Q: What does the Bethe-Salpeter equation for an X-ray absorption spectrum (on r²SCAN's bands) give for bcc F$_{6}$S in Im-3m, #229?
A: The cross-section at the first peak of the S K edge by the Bethe-Salpeter equation is 2.20 Mb.